Computed values

HSE06+SOC gives Bi2Ge3Se6 (R3m) a undoped conductivity over relaxation time (300 K) of 31 ×10¹⁸ per Ω m s, a undoped conductivity over relaxation time (600 K) of 32 ×10¹⁸ per Ω m s and a undoped conductivity over relaxation time (900 K) of 32 ×10¹⁸ per Ω m s.
SevenNet-0 (machine-learned potential) gives TiPdAu6 (C2/m) (under uniaxial strain of +2% in the [100] direction) a volume of 17.4 Å³/atom.
r2SCAN+SOC gives mobile electrons in α-niobium subcarbide (Pnma) (remark: The undoped crystal's own electrons and holes change the coefficient by 10 μV/K or more up to 10²¹ per cm³ at 300 K, up to 10²¹ at 600 K and up to 10²¹ at 900 K, and the second set's often at heavier doping and lower temperature too. Those values hang on the overlap, and on giving electrons and holes the same relaxation time. r2SCAN can close a real gap) a Seebeck coefficient at 300 K (doping 1e+18 per cm³) of -29 μV/K, a Seebeck coefficient at 300 K (doping 1e+19 per cm³) of -29 μV/K, a Seebeck coefficient at 300 K (doping 1e+20 per cm³) of -29 μV/K and a Seebeck coefficient at 300 K (doping 1e+21 per cm³) of -27 μV/K.
r2SCAN+rVV10 predicts that Sr4AsSe2Cl (I4/mmm) has an energy above hull of 3 meV/atom, a cohesive energy of 4.39 eV/atom and a density of 4.24 g/cm³.
r2SCAN+D4 predicts that CdZnSSe (P-4m2) (remark: doubtful: it includes the strain energy of another functional's geometry) has a formation energy of -0.85 eV/atom.
r2SCAN with HSE06 band edges predicts that N on Si's site in BaSi7N10 (Pc) (site 2a at 0.42 0.03 0.34) (remark: further charges may be stable) has an emission width at 300 K (hole capture at charge -2) of 0.85 eV.
HSE06+BSE predicts that HfPd2O6 (P-31m) has an energy of the lowest bright exciton of 2.549 eV.
HSE06+BSE predicts that MoO3-II (P21/m) (+4.5% shear strain between [100] and [010]) has a binding energy of the lowest direct exciton of 1.110 eV, an energy of the lowest bright exciton of 2.947 eV, an onset of strong absorption (10 per μm) of 3.337 eV, a reflectance at 589 nm of 18.21 % and a refractive index at 589 nm of 2.489. When unstrained MoO3 (Pnma) is measured, the refractive index is 2.3.